DFT results

| Formula | Space group | Functional | 3p orbital population per S atom (occupied states) | S 3p-band center vs. VBM (occupied states) [eV] |
|---|---|---|---|---|
| La3BeInS7 | P63 | r2SCAN meta-GGA | 4.7 | -1.83 |